Simulation summary

DFT-PBEsol predicts that GaInB3As5 (Cm) has a volume of the conventional unit cell (20 atoms) of 350.7 Å³ and a volume per atom of 17.53 Å³.

DFT (r2SCAN) predicts that V5Ga2C3 (R-3m) has a volume of the conventional unit cell (hexagonal axes) of 336.0 Å³ and a number of atoms in the cell of 30.

DFT (LDA) predicts that kotulskite (PdTe) (P63/mmc) has a volume of the conventional unit cell of 81.68 Å³ and a number of atoms in the cell of 4.

DFT-PBEsol predicts that Zr2Al (I4/mcm) has a volume of the conventional unit cell of 244.3 Å³ and a number of formula units Z of 4.

rigid-ion Morse (force field) gives TiO2(B) (C2/m) (remark: doubtful: it relaxed to a cell whose proportions differ from the given one's by over 8%) a volume of the conventional unit cell of 293.9 Å³ and a number of atoms in the cell of 24.

DFT-PBEsol gives Zr3C2 (P63/mmc) a volume of the conventional unit cell (10 atoms) of 154.7 Å³ and a volume per atom of 15.47 Å³.

HISS gives ZnGaSnBi3 (Imm2) a volume of the conventional unit cell (12 atoms) of 399.0 Å³.

optB86b-vdW predicts that BaLu2Se3 (P-3m1) has a volume of the conventional unit cell of 153.2 Å³ and a number of formula units Z of 1.